Calculated properties

We ran r2SCAN+rVV10 on IrLaBr in P3̄m1, no. 164 and found that its wavelength at the reflectance minimum is 470 nm and its R at the reflectance dip is 33 %.

When the Se_As defect in CuMgAs in P4/nmm, no. 129 is calculated with r2SCAN with HSE06 band edges (remark: further charges may be stable), the (0/+) CTL above the VBM is 0.22 eV and the (0/+) CTL below the CBM is 0.01 eV.

We ran r2SCAN+rVV10 on Au₂PdCs₃Br₉ in P3̄m1, no. 164 and found that its DOS at E_F is 0.22 per eV per atom.

We ran r2SCAN+U on FeSrTeO₆ in C2, no. 5 (remark: the magnetic order is undecided) and found that its maximum local magnetic moment is 3.40 μB, its J_s is 0.38 T and its energy of the lowest non-ferromagnetic order relative to the ferromagnetic state is 0.0 meV per magnetic atom.

We ran DFT (r2SCAN) on PdSb2O4 in P4/ncc and found that its Pd 4d electron count per atom (filled states) is 8.6, its E_F-referenced center of mass of the occupied Pd 4d partial DOS is -3.36 eV, its Sb 5s electron count per atom (filled states) is 1.5, its E_F-referenced center of mass of the occupied Sb 5s partial DOS is -8.17 eV, its Sb 5p electron count per atom (filled states) is 1.6 and its E_F-referenced center of mass of the occupied Sb 5p partial DOS is -5.33 eV.

When the V_Al defect in Al₁₄Mg₃O₂₄ in Cm, no. 8 (site 4b at 0.0 0.25 0.38, in the growth that favours it most) is calculated with r2SCAN with HSE06 band edges, the formation energy (E_F = E_g/2) is 1.34 eV.

When Rb2LiSbBr6 in Fm-3m is calculated with r2SCAN+rVV10, the zz component of the Rb electric-field-gradient tensor in its principal axis system is 0.00 ×10²¹ V/m², the zz component of the Li electric-field-gradient tensor in its principal axis system is 0.00 ×10²¹ V/m², the zz component of the Sb electric-field-gradient tensor in its principal axis system is 0.00 ×10²¹ V/m², the zz component of the Br electric-field-gradient tensor in its principal axis system is 24.5 ×10²¹ V/m², the bromine electric field gradient (EFG) asymmetry parameter is 0.00 and the magnitude of C_Q(Br) is 183 MHz.

When electrons in Y2MoSiO8 in I-4 is calculated with r2SCAN+SOC, the thermopower at 900 K for a doping level of 1e+18 cm⁻³ is -785 uV/K, the thermopower at 900 K for a doping level of 1e+19 cm⁻³ is -587 uV/K, the thermopower at 900 K for a doping level of 1e+20 cm⁻³ is -388 uV/K and the thermopower at 900 K for a doping level of 1e+21 cm⁻³ is -191 uV/K.

When Sc3Zr2N4 in R-3m is calculated with r2SCAN with the coupling to phonons, the r2SCAN electronic specific heat coefficient γ, including any spin-orbit correction is 9.32 mJ/(mol K²).

We ran hybrid DFT (HSE06) on a (001)-oriented CuTi₂O₁₀P₂ surface in P2₁/c, no. 14 (top layer Ti, then O, from the bulk band edges) and found that its surface electron affinity (EA) is 2.84 eV.

When InAsSSe₂ in P3m1, no. 156 is calculated with RPA@r2SCAN, the formation energy from the elements is -0.38 eV per atom.

We ran hybrid DFT (HSE06) on Li₁₀SiP₂Se₁₂ in P4₂mc, no. 105 and found that its conduction-band effective mass is 0.46 m_e.